C₃₀H₃₇NO₆ [No. 1]; r2SCAN+rVV10; mean Bader basin volume V_Bader of C: 8.1 Å³; mean Bader basin volume V_Bader of H: 6.5 Å³; mean Bader basin volume V_Bader of O: 15.1 Å³; mean Bader basin volume V_Bader of N: 10.5 Å³
KDy₂Cl₇ [No. 14]; r2SCAN+rVV10; mean Bader basin volume V_Bader of K: 21.9 Å³; mean Bader basin volume V_Bader of Dy: 15.0 Å³; mean Bader basin volume V_Bader of Cl: 30.5 Å³
SrNi₂S₃ [No. 92]; r2SCAN meta-GGA; mean Bader basin volume V_Bader of Sr: 20.1 Å³; mean Bader basin volume V_Bader of Ni: 13.9 Å³; mean Bader basin volume V_Bader of S: 24.2 Å³
LaCu₃ [No. 59]; r2SCAN meta-GGA; mean Bader basin volume V_Bader of La: 23.6 Å³; mean Bader basin volume V_Bader of Cu: 16.7 Å³
SrIrF₅ [No. 15]; r2SCAN meta-GGA; mean Bader basin volume V_Bader of Sr: 16.9 Å³; mean Bader basin volume V_Bader of Ir: 14.7 Å³; mean Bader basin volume V_Bader of F: 16.1 Å³
SrLaSn2 [Pmc21]; r2SCAN meta-GGA; mean Bader basin volume V_Bader of Sr: 21.6 Å³; mean Bader basin volume V_Bader of La: 28.7 Å³; mean Bader basin volume V_Bader of Sn: 41.2 Å³
Cu₂GeTeSe₂ [No. 44]; r2SCAN meta-GGA; mean Bader basin volume V_Bader of Cu: 15.6 Å³; mean Bader basin volume V_Bader of Ge: 18.6 Å³; mean Bader basin volume V_Bader of Te: 33.9 Å³; mean Bader basin volume V_Bader of Se: 27.7 Å³
K₂LiPt₂O₆ [No. 12]; r2SCAN meta-GGA; mean Bader basin volume V_Bader of K: 18.0 Å³; mean Bader basin volume V_Bader of Li: 3.1 Å³; mean Bader basin volume V_Bader of Pt: 12.7 Å³; mean Bader basin volume V_Bader of O: 13.7 Å³
PbCdZnF₆ [No. 163]; r2SCAN meta-GGA; mean Bader basin volume V_Bader of Pb: 22.5 Å³; mean Bader basin volume V_Bader of Cd: 14.7 Å³; mean Bader basin volume V_Bader of Zn: 8.6 Å³; mean Bader basin volume V_Bader of F: 15.6 Å³
NaPbInCl₆ [No. 163]; r2SCAN+rVV10; mean Bader basin volume V_Bader of Na: 8.8 Å³; mean Bader basin volume V_Bader of Pb: 24.5 Å³; mean Bader basin volume V_Bader of In: 13.6 Å³; mean Bader basin volume V_Bader of Cl: 32.3 Å³
AgCuPO4 [I-4]; r2SCAN+U; mean Bader basin volume V_Bader of Ag: 18.6 Å³; mean Bader basin volume V_Bader of Cu: 10.7 Å³; mean Bader basin volume V_Bader of P: 2.8 Å³; mean Bader basin volume V_Bader of O: 14.3 Å³
CuRhS₂ [No. 11]; r2SCAN meta-GGA; mean Bader basin volume V_Bader of Cu: 18.8 Å³; mean Bader basin volume V_Bader of Rh: 14.0 Å³; mean Bader basin volume V_Bader of S: 19.7 Å³
CuRuO₄ [No. 14]; r2SCAN+U; mean Bader basin volume V_Bader of Cu: 8.8 Å³; mean Bader basin volume V_Bader of Ru: 9.4 Å³; mean Bader basin volume V_Bader of O: 11.0 Å³
BaAlF6 [R-3m]; r2SCAN meta-GGA; mean Bader basin volume V_Bader of Ba: 22.5 Å³; mean Bader basin volume V_Bader of Al: 3.0 Å³; mean Bader basin volume V_Bader of F: 13.8 Å³
Hf₃Rh₄ [No. 148]; r2SCAN meta-GGA; mean Bader basin volume V_Bader of Hf: 12.8 Å³; mean Bader basin volume V_Bader of Rh: 19.5 Å³
LaNiRh [No. 74]; r2SCAN meta-GGA; mean Bader basin volume V_Bader of La: 19.3 Å³; mean Bader basin volume V_Bader of Ni: 14.2 Å³; mean Bader basin volume V_Bader of Rh: 18.6 Å³
SmCdGa [No. 189]; r2SCAN meta-GGA; mean Bader basin volume V_Bader of Sm: 20.7 Å³; mean Bader basin volume V_Bader of Cd: 23.5 Å³; mean Bader basin volume V_Bader of Ga: 24.4 Å³
BaLaGaO₄ [No. 11]; r2SCAN meta-GGA; mean Bader basin volume V_Bader of Ba: 25.6 Å³; mean Bader basin volume V_Bader of La: 18.6 Å³; mean Bader basin volume V_Bader of Ga: 8.7 Å³; mean Bader basin volume V_Bader of O: 16.6 Å³
Rb₅Hg₁₉ [No. 87]; r2SCAN meta-GGA; mean Bader basin volume V_Bader of Rb: 28.6 Å³; mean Bader basin volume V_Bader of Hg: 32.2 Å³
Yb2PI [R-3m]; r2SCAN+rVV10; mean Bader basin volume V_Bader of Yb: 17.2 Å³; mean Bader basin volume V_Bader of P: 32.6 Å³; mean Bader basin volume V_Bader of I: 40.6 Å³
Hf2Fe5B4 [Fmmm]; r2SCAN meta-GGA; mean Bader basin volume V_Bader of Hf: 12.4 Å³; mean Bader basin volume V_Bader of Fe: 11.1 Å³; mean Bader basin volume V_Bader of B: 9.2 Å³
Ru₂MnAl [No. 123]; r2SCAN meta-GGA; mean Bader basin volume V_Bader of Ru: 18.9 Å³; mean Bader basin volume V_Bader of Mn: 9.8 Å³; mean Bader basin volume V_Bader of Al: 5.2 Å³
Sc₂ZnP [No. 38]; r2SCAN meta-GGA; mean Bader basin volume V_Bader of Sc: 12.0 Å³; mean Bader basin volume V_Bader of Zn: 22.2 Å³; mean Bader basin volume V_Bader of P: 25.4 Å³
LaMgAg₄ [No. 216]; r2SCAN meta-GGA; mean Bader basin volume V_Bader of La: 23.5 Å³; mean Bader basin volume V_Bader of Mg: 10.0 Å³; mean Bader basin volume V_Bader of Ag: 23.5 Å³